Simulation summary

crystal	symmetry	case	theory	remark	result
Pt₂Co₄Fe₂Mn	P3m1, no. 156	+1% biaxial strain in the (0001) plane	PBEsol	-	magnetic moment 1.7 μB per atom
Li₄SeS₄	C2/m, no. 12	-	HSEsol	-	computed band gap 2.4 eV
ScTbGe	I4/mmm, no. 139	-	r2SCAN	-	electrons per atom (filled shells, Ge 4p) 3.3; band centre from the Fermi level (filled shells, Ge 4p) -2.23 eV
Na₂BaMgP₂O₈	P-3, no. 147	-	r2SCAN	-	bulk over shear modulus 1.70; longitudinal sound speed 6.35 km/s; transverse sound speed 3.64 km/s; mean sound speed 4.05 km/s; Debye temperature 525 K; minimum lattice thermal conductivity 1.4 W/(m K)
Pt₀.₂₅₄Fe₀.₇₄₆	Fm-3m, no. 225	random-alloy phase	r2SCAN	The cell didn't keep the structure that is given, since it was strained by 25%, so its values are those of a distorted form	formation energy -0.2 eV per atom
Fr2AgScBr6	Fm-3m	-	r2SCAN+rVV10	-	electron density of states mass 15 m_e; effective density of conduction states at 300 K 1.4e+21 per cm³; distance to the next conduction band 0.00 eV; hole mass 0.89 m_e; hole density of states mass 7.0 m_e; effective density of valence states at 300 K 4.7e+20 per cm³
Al₃CoTa₂	R-3m, no. 166	-0.5% uniaxial strain along [11-20]	r2SCAN	-	density of states within about 0.2 eV of the Fermi level 0.743 states/eV per atom; energy relative to the unstrained cell 0.331 meV/atom; uniaxial stress, positive in tension -1.487 GPa
FeSbO₂F₂	C2/c, no. 15	-	r2SCAN+U	-	magnetic moment 0.0 μB per atom
ZnSi2Bi2	R-3m	-	r2SCAN+rVV10	-	density 7.09 g/cm³; energy above competing phases 232 meV/atom; cohesive energy 3.05 eV/atom; states at Fermi level 0.24 per eV per atom
Ag₃Li	Pm-3m, no. 221	on the lattice of PtAg3	HSE06	-	lowest optical phonon at the zone centre (negative if imaginary) 104.0 cm⁻¹
ZnAg₂GeSe₄	I-42m, no. 121	-	LDA	doubtful: it includes the strain energy of another functional's geometry	formation energy -0.2 eV per atom
WNb₃CN₂	Imm2, no. 44	-	HISS	-	volume 11 Å³ per atom
C₁₂H₁₁NO₃S₂	P2₁, no. 4	-	r2SCAN+rVV10	-	mean Bader charge (C) 0.23 e; mean Bader charge (H) 0.06 e; mean Bader charge (O) -1.05 e; mean Bader charge (N) -0.74 e; mean Bader charge (S) 0.19 e
PdSc₃S	Cmcm, no. 63	-	r2SCAN	-	volume 20 Å³ per atom
Sn2C9Si	P3m1	-	PBEsol	-	density 5.422 g/cm³; mean distance to the nearest neighbour 1.680 Å; lattice constant a 2.841 Å; lattice constant c 16.37 Å; mean distance from the C site to its 4 nearest neighbours 1.817 Å
(10-10) Zn₅MgSe₄Te₂ surface	P31m, no. 157	12.4 Å film	HSE06	-	surface electron affinity 3.4 eV
UPd₃Fr₂S₆	Fmmm, no. 69	-	r2SCAN+rVV10	-	magnetisation 0.072 T
AuLuGe	P6₃mc, no. 186	-	r2SCAN with spin–orbit coupling	The undoped crystal's own electrons and holes change the coefficient by 10 μV/K or more up to 10²⁰ per cm³ at 300 K, up to 10²⁰ at 600 K and up to 10²⁰ at 900 K, and the second set's often at heavier doping and lower temperature too. Those values, of which some even have their sign reversed, hang on the overlap, and on giving electrons and holes the same relaxation time. r2SCAN can close a real gap	undoped Seebeck coefficient with scattering by density of states (300 K) 104 μV/K; undoped Seebeck coefficient with scattering by density of states (600 K) 65 μV/K; undoped Seebeck coefficient with scattering by density of states (900 K) 47 μV/K
PaSm₂K₂Se₆	C2/m, no. 12	-	r2SCAN+rVV10	-	net moment without 4f moments 1 μB per formula unit; magnetisation without 4f moments 0.033 T
Tl₂Ti	R-3m, no. 166	double counting: fixed, bands: r2scan, kelvin: 600	r2SCAN+DMFT at 600 K with a fixed double counting	-	magnetic ions' share of the states at the poorer edge of the gap by DMFT, taken as 0 if there is no gap or a wide band sets it 0.00 %
a-Al₀.₇₅Hf₀.₂₅O₁.₃₅N₀.₁₈	-	-	r2SCAN+rVV10	a learned potential made the glass	density 5.19 g/cm³
Cu₃As₂O₈	P-1, no. 2	-	r2SCAN	-	nearest neighbours (As–O) 1.66 Å; nearest neighbours (Cu–O) 1.91 Å
InMgAg₂Se₄	I-4, no. 82	-	r2SCAN+rVV10	-	interband ε2 (3 eV) 3.8; interband ε2 (5 eV) 6.7
Ba4Pd2Ag	Cm	-	r2SCAN	-	plasma frequency 2.02 eV; rms Fermi velocity 3.47 ×10⁵ m/s; resistivity times mean free path 45.3 ×10⁻¹⁶ Ω m²; lowest plasma frequency 1.49 eV; highest plasma frequency 2.34 eV; resistivity times mean free path along best axis 36.0 ×10⁻¹⁶ Ω m²
Mg₃La₂	P4/mmm, no. 123	-	r2SCAN	-	magnetic moment 0.0 μB per atom
TiOCl	Pmmn, no. 59	at 300 K	r2SCAN+U+rVV10	-	lattice thermal conductivity (a) 13 W/(m K); lattice thermal conductivity (b) 16 W/(m K); lattice thermal conductivity (c) 1.4 W/(m K)
In2Se3-tet/PtSTe bilayer	-	-	r2SCAN+rVV10	-	binding energy 13.33 meV/Å²; spacing 3.692 Å; interface dipole 0.028 eV
SrS(100)/cubic CdS(100) stack, fit 2	-	-	r2SCAN+rVV10	-	work of separation 0.783 J/m²; shortest distance across 2.61 Å; interface dipole -1.32 eV
Sn₂PbBaSe₄	P2/m, no. 10	-	r2SCAN+rVV10	-	energy above hull 80 meV/atom; cohesive energy 3.83 eV/atom; density 6.26 g/cm³; formation energy with spin-orbit coupling -0.911 eV/atom
AlN	-	carbon–calcium defect pair (C_{N}–Ca_{Al})	HSE06	C_N–Ca_Al(+4) may not be converged	net spin moment (charge +4) 0 μB
GaCaRbF₆	Imma, no. 74	-	r2SCAN	-	electron effective mass 0.57 electron masses
NiCuO₂	P6₃/mmc, no. 194	-	r2SCAN+U	-	site moments (Cu) -0.17 μB; site moments (Ni) 1.30 μB; site moments (O) -0.09 μB